DFT results

With r2SCAN meta-GGA, we obtain for BaCdOS [P6₃mc] a conventional cell volume (Z = 2) of 191.6 Å³.